Simulation summary

| Compound | Symmetry | System | Theory | Mean isomer shift against a source of ¹⁸⁹Ir [mm/s] |
|---|---|---|---|---|
| Ba2FeOsO6 | R-3m | 189Os Mössbauer spectrum | r2SCAN | -0.29 |